DFT results

compound, symmetry, method, result
Co2Sn3Te3, "R-3, #148", r2SCAN meta-GGA, average QTAIM charge of Co -0.20 e; average QTAIM charge of Sn 0.52 e; average QTAIM charge of Te -0.38 e
Fe2MnSn, "I4mm, #107", r2SCAN meta-GGA, average QTAIM charge of Fe -0.02 e; average QTAIM charge of Mn 0.38 e; average QTAIM charge of Sn -0.34 e
CuNb2Te4, Pm, r2SCAN meta-GGA, average QTAIM charge of Cu 0.21 e; average QTAIM charge of Nb 1.09 e; average QTAIM charge of Te -0.60 e
Sr2TiPt4Sn3, "P-4m2, #115", r2SCAN meta-GGA, average QTAIM charge of Sr 1.42 e; average QTAIM charge of Ti 1.37 e; average QTAIM charge of Pt -1.41 e; average QTAIM charge of Sn 0.47 e
FeTi(PO4)2, P21/m, r2SCAN+U, average QTAIM charge of Fe 1.57 e; average QTAIM charge of Ti 2.44 e; average QTAIM charge of P 3.88 e; average QTAIM charge of O -1.47 e
calcium iridate, "R-3c, #167", r2SCAN meta-GGA, average QTAIM charge of Ca 1.61 e; average QTAIM charge of Ir 1.74 e; average QTAIM charge of O -1.12 e
TaNiSi, "Pnma, #62", r2SCAN meta-GGA, average QTAIM charge of Ta 1.21 e; average QTAIM charge of Ni -0.67 e; average QTAIM charge of Si -0.55 e
cubic thorium diphosphate, -, r2SCAN meta-GGA, average QTAIM charge of Th 2.99 e; average QTAIM charge of P 3.92 e; average QTAIM charge of O -1.55 e
Ba2Pd6ZnSn, "C2/m, #12", r2SCAN meta-GGA, average QTAIM charge of Ba 1.32 e; average QTAIM charge of Pd -0.54 e; average QTAIM charge of Zn 0.22 e; average QTAIM charge of Sn 0.39 e
Nb3MnIr4, "Pmma, #51", r2SCAN meta-GGA, average QTAIM charge of Nb 1.31 e; average QTAIM charge of Mn 0.76 e; average QTAIM charge of Ir -1.17 e
NaPtPaS3, "Cmcm, #63", r2SCAN meta-GGA, average QTAIM charge of Na 0.89 e; average QTAIM charge of Pt -0.29 e; average QTAIM charge of Pa 2.21 e; average QTAIM charge of S -0.94 e
KTlHg2Cl6, C2/c, r2SCAN+rVV10, average QTAIM charge of K 0.86 e; average QTAIM charge of Tl 0.74 e; average QTAIM charge of Hg 0.91 e; average QTAIM charge of Cl -0.57 e